Computed values

## Cd3MgS4 (space group P-43m)
r2SCAN+rVV10 results
net moment per formula unit: 0.00 μB

## BaCl4Cs2 (space group I-42d)
r2SCAN+rVV10 results
net moment m per formula unit: 0.00 μB

## SrSnF6 (space group R-3)
rev-vdW-DF2 results
magnetic moment per formula unit: 0.00 μB

## CoNiRu (space group P21/m)
RPBE results
remark: another spin order may be lower
magnetic moment: 1.67 μB/formula unit

## MnPb2Sr (space group I4/mmm)
DFT-LDA results
remark: not the ground state
total spin moment: 3.28 μB per formula unit

## BiAs2S4 (space group P1)
r2SCAN+rVV10 results
magnetic moment per formula unit: 0.00 μB

## Ta4Fe7Si6 (space group Im-3m)
DFT (PBE) results
magnetic moment: 2.05 μB/formula unit

## TaS2 (tantalum disulphide) (space group P63/mmc)
r2SCAN+rVV10 results
total spin moment: 0.71 μB/formula unit

## As3Co10Mg2P (space group C2)
r2SCAN meta-GGA results
remark: doubtful: it relaxed to a cell whose proportions differ from the given one's by over 8%; another spin order may be lower
total spin moment: 11.99 μB per formula unit

## Ba2Se3Zn (space group Pnma)
r2SCAN+rVV10 results
total spin moment: 0.00 μB per formula unit

## O7SnV2 (space group Pa-3)
r2SCAN+rVV10 results
total spin moment: 0.00 μB per formula unit

## F6MoSr (space group P312)
HLE17 results
magnetic moment per formula unit: 2.0 μB

## BCrO4 (space group I-4)
BLYP results
remark: another spin order may be lower
magnetic moment: 1.00 μB per formula unit

## As4Fe5Mn3 (space group P4mm)
r2SCAN meta-GGA results
magnetic moment: 9.89 μB per formula unit

## ScAlO3 (scandium orthoaluminate) (space group P63cm)
HSE06 hybrid DFT results
total spin moment: 0.00 μB per formula unit

## Zn4Po3Se (space group I-42m)
r2SCAN meta-GGA results
magnetic moment: 0.00 μB per formula unit

## Br8PuTl6 (space group P-31m)
r2SCAN+U results
total spin moment: 6.0 μB per formula unit

## NiPt3Pd8Tl4 (space group I4/mmm)
SOGGA results
total magnetic moment: 0.43 μB/formula unit

## LiBeF3 (lithium trifluoroberyllate) (space group R-3c)
r2SCAN0 results
total magnetization: 0.00 μB per formula unit

## CaN31Pm31S (space group P-1)
r2SCAN meta-GGA results
remark: 4f moments left out
net moment per formula unit: 0.00 μB

## GeO6Ti2 (space group Pbcn)
r2SCAN meta-GGA results
net moment per formula unit: 0.00 μB

## Al5CoPd4 (space group P4/mmm)
BLYP results
total magnetic moment per formula unit: 0.43 μB

## rutile chromium(IV) oxide (space group P42/mnm)
RPBE results
net moment per formula unit: 2.00 μB

## Li2O4PbSi (space group I-42m)
r2SCAN meta-GGA results
total spin moment: 0.00 μB/formula unit

## Sc4Co2PdZn (space group R-3m)
r2SCAN meta-GGA results
total magnetic moment: 0.00 μB per formula unit

## AuCeGe (space group P63mc)
DFT (PBEsol) results
remark: other calculations of this phase find no net moment
magnetic moment: 0.99 μB per formula unit

## La2S3Te (space group Pma2)
r2SCAN+rVV10 results
magnetic moment per formula unit: 0.00 μB

## Sr3Fe2O4Cl2 (space group I4/mmm)
r2SCAN+U results
magnetic moment: 0.00 μB/formula unit

## CuNiPt (space group I4mm)
r2SCAN meta-GGA results
remark: the magnetic order is undecided
total magnetization: 0.95 μB per formula unit

## GaHgTe5Tl2 (space group Imm2)
r2SCAN+rVV10 results
total magnetic moment: 0.00 μB/formula unit

## Ni2O5Ti (space group P1)
r2SCAN+U results
total magnetization: 2.0 μB per formula unit

## MnGe4Te5 (space group I4)
HISS results
remark: not the ground state
total spin moment per formula unit: 5.0 μB